## Mg3OSn (Pm-3m, No. 221)
r2SCAN+rVV10 results
total magnetic moment: 0.00 μB per formula unit

## HfSe4V (P21/c, No. 14)
r2SCAN meta-GGA results
remark: another spin order may be lower
total magnetic moment: 1.06 μB per formula unit

## Cl6KRu (F-43m, No. 216)
r2SCAN+rVV10 results
total magnetic moment: 0.00 μB per formula unit

## Ra2BaCl6 (P-62m)
r2SCAN+rVV10 results
total magnetic moment: 0.00 μB per formula unit

## Fe2Ni (C2/m)
GGA-PBE results
total magnetic moment: 5.67 μB per formula unit

## C4Lu2MoTa (R-3m, No. 166)
r2SCAN meta-GGA results
total magnetic moment: 0.00 μB per formula unit

## CeRh3 (Pm-3m, No. 221)
GGA-PBE results
total magnetic moment: 0.00 μB per formula unit

## KSr2NpCl8 (Pmmm)
r2SCAN+rVV10 results
total magnetic moment: 4.00 μB per formula unit

## O5TeW (P21, No. 4)
r2SCAN meta-GGA results
total magnetic moment: 0.00 μB per formula unit

## Fe4HfMg (F-43m, No. 216)
r2SCAN meta-GGA results
total magnetic moment: 8.2 μB per formula unit

## Co8HfMg3 (P3m1, No. 156)
r2SCAN meta-GGA results
total magnetic moment: 11.38 μB per formula unit

## GaSeSi2 (P-3m1, No. 164)
r2SCAN+rVV10 results
total magnetic moment: 0.00 μB per formula unit

## stannite Ag2CoS4Sn
r2SCAN-L results
total magnetic moment: 0.00 μB per formula unit

## Na2Ca2N (P-3m1)
r2SCAN+rVV10 results
total magnetic moment: 0.00 μB per formula unit

## O4TaTi (I41md, No. 109)
GGA-PBEsol results
remark: other calculations of this phase find no net moment
total magnetic moment: 0.78 μB per formula unit

## BaThP2 (R-3m)
r2SCAN meta-GGA results
total magnetic moment: 0.00 μB per formula unit